Simulation summary

GaOSc<sub>3</sub> (space group Pm-3m, No. 221) was studied in r²SCAN, where its ε<sub>1</sub> at 633 nm equals -0.59 and its ε<sub>2</sub> at 633 nm equals 19. a Fm-3m Na<sub>2</sub>Se(111)/P6<sub>3</sub>/mmc GaS(0001) junction was studied in r²SCAN+rVV10 with HSE06 band edges, where its valence band offset (Na<sub>2</sub>Se relative to GaS) equals 1.44 eV and its conduction band offset (Na<sub>2</sub>Se relative to GaS) equals 2.11 eV. TiAsTe4 (space group P2/m) was studied in r²SCAN+D3(BJ), where its average nearest-neighbor distance at the 3-coordinate Te site equals 2.800 Å. Within r²SCAN, Ti<sub>5</sub>Ge<sub>3</sub> on a Si(001) substrate is found to have an interfacial energy per unit area (γ<sub>int</sub>) of 0.594 J m⁻². Within r²SCAN, Co<sub>2</sub>GeLaP (space group I4mm, No. 107) is found to have a ⟨V<sub>Bader</sub>⟩(La) of 20.4 Å3, a ⟨V<sub>Bader</sub>⟩(Co) of 12.7 Å3, a ⟨V<sub>Bader</sub>⟩(Ge) of 18.1 Å3 and a ⟨V<sub>Bader</sub>⟩(P) of 17.9 Å3. Fr2LiCr3F12 (space group R-3m) was studied in r²SCAN+U, where its conduction-band effective mass parallel to the ab plane equals 2.5 m0. Mn3Al (space group Fm-3m) was studied in r²SCAN, where its D<sub>calc</sub> equals 5.42 g/cc, its decomposition energy (negative if stable) equals 26 meV/atom, its cohesive energy per atom equals 3.48 eV atom⁻¹ and its density of states at the Fermi level equals 0.70 per eV per atom. Within HSE, Ag<sub>2</sub>GeS<sub>4</sub>Sn (space group Pmn2<sub>1</sub>, No. 31) is found to have a computed band gap of 2.2 eV. CdPSb (space group R3m, No. 160) was studied in LDA (remark: doubtful: it includes the strain energy of another functional's geometry), where its formation energy equals 0.2 eV atom⁻¹. Bi<sub>2</sub>PSc<sub>4</sub>Se (space group P2/m, No. 10) was studied in r²SCAN, where its ε<sub>2</sub> at 0.5 eV excluding the intraband (Drude) term equals 9.5, its ε<sub>2</sub> at 0.75 eV excluding the intraband (Drude) term equals 9.8, its ε<sub>2</sub> at 1 eV excluding the intraband (Drude) term equals 11, its ε<sub>2</sub> at 1.25 eV excluding the intraband (Drude) term equals 12, its ε<sub>2</sub> at 1.5 eV excluding the intraband (Drude) term equals 12 and its ε<sub>2</sub> at 2 eV excluding the intraband (Drude) term equals 12. Within r²SCAN+rVV10, C15H14BrNO2 (space group P-1) is found to have a distance to the convex hull of 224 meV/atom, a cohesive energy per atom of 5.00 eV atom⁻¹ and a D<sub>calc</sub> of 1.69 g/cc. Within r²SCAN, CGe<sub>2</sub>Mn<sub>2</sub>Sc<sub>2</sub> (space group I4/mmm, No. 139) is found to have a Mn quadrupolar coupling constant C<sub>Q</sub> (absolute value) of 79.5 MHz, a highest pure quadrupole resonance frequency of manganese of 23.8 MHz, a V<sub>zz</sub>(Ge) of 3.61 ×10²¹ V/m², a (V<sub>xx</sub> − V<sub>yy</sub>)/V<sub>zz</sub> at the Ge site of 0.00, a Ge quadrupolar coupling constant C<sub>Q</sub> (absolute value) of 17.1 MHz and a highest pure quadrupole resonance frequency of germanium of 2.85 MHz. glassy 67ZrO<sub>2</sub>-25HfO<sub>2</sub>-8SiO<sub>2</sub> (mol%) was studied in r²SCAN+rVV10 (remark: a learned potential made the glass), where its Born effective charge averaged over Hf atoms equals 5.15 e, its Born effective charge averaged over O atoms equals -2.51 e, its Born effective charge averaged over Si atoms equals 3.66 e and its Born effective charge averaged over Zr atoms equals 5.13 e. Na2BaP2O7 (space group R32) was studied in r²SCAN, where its average electron effective mass equals 0.61 m0. amorphous Zr50Hf36Mg14 oxide was studied in r²SCAN+rVV10 (remark: a learned potential made the glass), where its material density equals 6.711 g/cc, its Young modulus equals 137.171 GPa, its average cation coordination number equals 6.215, its mean bond distance equals 2.108 Å and its per-atom formation energy equals -3.608 eV atom⁻¹. Within r²SCAN+rVV10, Pt<sub>3</sub>Rh<sub>2</sub>Se<sub>10</sub> (space group P-3m1, No. 164) is found to have an ε<sub>1</sub> at 633 nm of 4.4 and an ε<sub>2</sub> at 633 nm of 22. NSn<sub>2</sub>Sr<sub>4</sub> (space group I4<sub>1</sub>/amd, No. 141) was studied in r²SCAN, where its first-neighbor distance r(Sr–N) equals 2.52 Å and its Sn–Sn nearest-neighbor distance equals 3.47 Å. Hg2GaBr (space group P21/m) was studied in r²SCAN+rVV10, where its Fermi-level density of states equals 0.13 per eV per atom. FIrSe<sub>2</sub> (space group C2/m, No. 12) (at T = 300 K) was studied in r²SCAN, where its κ<sub>L</sub> along a in a single 100 nm grain equals 11 W m⁻¹ K⁻¹, its intragrain lattice thermal conductivity along b for a grain size of 100 nm equals 5.2 W m⁻¹ K⁻¹ and its κ<sub>L</sub> ∥ c (within one 100 nm grain) equals 8.7 W m⁻¹ K⁻¹. Within r²SCAN+U, CoO (cobalt(II) oxide) (space group P4<sub>2</sub>/mnm, No. 136) is found to have a magnetic moment of 0.0 μ_B/atom. Within SevenNet-0 (machine-learned potential), CCo<sub>2</sub>RhZn (space group P4/mmm, No. 123) is found to have a lowest zone-center optical phonon frequency (negative if imaginary) of -215.8 cm⁻¹. Ge<sub>2</sub>NiRh (space group Pmc2<sub>1</sub>, No. 26) was studied in r²SCAN, where its ratio of absorption cross-section to particle volume for a small sphere suspended in water at wavelengths of 400 to 700 nm equals 12 μm²/μm³ and its ratio of absorption cross-section to particle volume for a small sphere suspended in water at wavelengths of 700 to 1350 nm equals 4.1 μm²/μm³. Within r²SCAN with HSE06 band edges, an O interstitial in monoclinic zirconia is found to have a (2+/+) double donor level above the valence band of 0.85 eV, a (2+/+) double donor level below the conduction band of 4.36 eV, a (+/0) donor level above the valence band of 1.02 eV, a donor ionization energy (+/0) of 4.18 eV, a (0/2-) transition level above the valence band of 2.38 eV and a (0/2-) transition level below the conduction band of 2.82 eV. Within r²SCAN+rVV10, Pm-3m RuAl(110) on C2/m As2Te3(100), fit 4 is found to have a shortest distance across the interface of 2.33 Å and an interface dipole potential step ΔV of 0.400 eV.